With r²SCAN+U, we obtain for the V_O^{0} defect in Sr3CoRuO6 [C2/c, #15] (Wyckoff position 8f (0.12, 0.09, 0.91), in the O-rich limit) a change in total magnetic moment of 0.0 Bohr magnetons. Calculations on CaCu2P2 [I4/mmm] with DFT (r2SCAN) yield an EFG V_zz (Ca) of -0.12 ×10²¹ V/m², an EFG asymmetry parameter η at the Ca site of 0.00, a magnitude of the Ca quadrupole coupling constant of 0.123 MHz, a highest zero-field quadrupole resonance frequency of the Ca nuclei of 0.026 MHz, an EFG V_zz (Cu) of -0.50 ×10²¹ V/m² and an EFG asymmetry parameter η at the Cu site of 0.00. Calculations on MgHgSi2P4 [I-4, #82] (evaluated at temperature T = 300 K) with DFT (r2SCAN) yield a κ_L ∥ a (within one 100 nm grain) of 3.6 W/m-K, a single-grain lattice thermal conductivity κ_l (b axis, 100 nm grain) of 3.6 W/m-K and a κ_L ∥ c (within one 100 nm grain) of 2.9 W/m-K. Calculations on La4Sn2P [C2/m, #12] with DFT (r2SCAN) yield a DOS at E_F with SOC of 0.67 per eV per atom. Calculations on VPd5Cu4 [Pmma] with DFT (r2SCAN) yield a vanadium 3d occupation number per atom of 3.7, a mean energy of the filled vanadium 3d states measured from the Fermi level of -2.07 eV, a palladium 4d occupation number per atom of 9.4, a mean energy of the filled palladium 4d states measured from the Fermi level of -2.96 eV, a copper 3d occupation number per atom of 9.8 and a mean energy of the filled copper 3d states measured from the Fermi level of -2.17 eV. Calculations on LiTaTe2 [P6_3/mmc, #194] with WC yield a lowest zone-centre optic mode frequency (negative when imaginary) of 33.61 cm⁻¹. With HSE06+SOC, we obtain for AgAlSiTe4 [I-4] a 900 K thermoelectric power (TEP) without doping of -154 uV/K. Calculations on Ba2NdRuO6 [C2/m, #12] with DFT (r2SCAN) yield an average on-site harmonic force constant for barium of 78 N/m, an average on-site harmonic force constant for neodymium of 244 N/m, an average on-site harmonic force constant for ruthenium of 538 N/m and an average on-site harmonic force constant for oxygen of 158 N/m. With DFT (r2SCAN), we obtain for LaMgGa2Al2 [P-3m1] an average Bader volume of La of 24.2 Å³, an average Bader volume of Mg of 6.5 Å³, an average Bader volume of Ga of 28.9 Å³ and an average Bader volume of Al of 17.7 Å³. With DFT (r2SCAN), we obtain for Ca3Zn2Ge2 [C2/m] a L* (CIELAB colour) of 77, a CIE 1976 a* coordinate of -2, a CIELAB b* of 3 and a chroma in the CIE L*a*b* colour space of 3. With DFT (r2SCAN), we obtain for half-Heusler ZrNiBi a superconducting gap Δ of 0.40 meV, a relative spread of the superconducting gap of 30 %, a London penetration length of 60 nm, a superconducting coherence length of 140 nm, an electronic specific heat coefficient γ including electron-phonon enhancement of 8.1 mJ/(K² mol of formula units) and a total density of states at E_F (spin up + spin down) of 0.69 per eV per atom. Calculations on SrGa2Si2 [P-3m1, #164] with DFT (r2SCAN) yield an EFG V_zz (Sr) of 0.09 ×10²¹ V/m², an EFG asymmetry parameter η at the Sr site of 0.00, a magnitude of the Sr quadrupole coupling constant of 0.636 MHz, a highest zero-field quadrupole resonance frequency of the Sr nuclei of 0.106 MHz, an EFG V_zz (Ga) of 4.25 ×10²¹ V/m² and an EFG asymmetry parameter η at the Ga site of 0.00. Calculations on KHCl2 [I4/mcm] with r²SCAN+D3(BJ) yield a lowest zone-centre optic mode frequency (negative when imaginary) of 57.25 cm⁻¹, a mean clamped-ion dielectric constant of 2.503, a directionally averaged long-wavelength refractive index of 1.582 and a double refraction (n_e − n_o) of -0.130. Calculations on Pr3Al4AmO12 [C2] with DFT (r2SCAN) yield an electron effective mass at 6° from the a axis of 4.4 m₀, a m_e* along b of 14 m₀ and an electron mass 6° off the ab-plane normal of 24 m₀. With DFT (r2SCAN), we obtain for Mg2Ag6In [P42/mnm] a ρλ figure of merit along the worst transport axis of 12.6 ×10⁻¹⁶ Ω m². With r²SCAN+U, we obtain for hexagonal SrNiO3 [P63/mmc] an average Bader volume of Sr of 16.3 Å³, an average Bader volume of Ni of 6.4 Å³ and an average Bader volume of O of 12.2 Å³. Calculations on B3As2Sb [I-4m2] (at 2.5 GPa) with rMS-RPBEl yield a mean atomic volume of 15.1 Å3/atom. Calculations on Li4(OH)3Br [P2_1/m, #11] with DFT (r2SCAN) yield an electron Fröhlich coupling constant of 2.52, an electron polaron binding energy of 153 meV, a polaron mass for electrons of 0.91 m₀, a Frohlich coupling strength for holes of 8.40 and a mean LO phonon frequency ω_LO of 59 meV. With r²SCAN+rVV10, we obtain for MgAl2TeSe3 [P1, #1] (evaluated at temperature T = 300 K) a Λ_median of heat-carrying phonons of 90 nm, a median speed of heat-carrying phonons of 2.2 km/s and a κ-weighted median phonon relaxation time of 37 ps. With DFT (r2SCAN), we obtain for NaLi5Sn4 [R3m, #160] a ρλ figure of merit along the worst transport axis of 38.4 ×10⁻¹⁶ Ω m². Calculations on Ti3BiN [Cmcm, #63] with DFT (r2SCAN) yield a reflectivity at 450 nm of 48 %, a reflectivity at 550 nm of 47 %, a reflectivity at 633 nm of 50 % and a reflectivity at 650 nm of 50 %. With DFT (r2SCAN), we obtain for Y6Ge2TeS3 [C2/m, #12] an optical dielectric constant (real part, 633 nm) of 4.2 and an ε_2 at 633 nm of 8.7. With DFT (r2SCAN), we obtain for NbCo3In2 [P4/mmm, #123] a g(E_F) of 0.46 per eV per atom. Calculations on Ca2Rh3Bi [R-3m, #166] with DFT (r2SCAN) yield an EFG V_zz (Bi) of -15.3 ×10²¹ V/m², an EFG asymmetry parameter η at the Bi site of 0.00, a magnitude of the Bi quadrupole coupling constant of 157 MHz and a highest zero-field quadrupole resonance frequency of the Bi nuclei of 26.1 MHz.